r²SCAN+rVV10 gives PtVTe5 in Cmcm a magnetization M of 0.0 μ_B/atom. DFT (r2SCAN) gives NbFeP2 in Pnma a magnetization M of 0.5 μ_B/atom. DFT (r2SCAN) gives C15 Laves phase CeMg2 a magnetization M of 0.0 μ_B/atom. DFT (r2SCAN) gives BaSrPt2O6 in Pmmn a magnetization M of 0.0 μ_B/atom.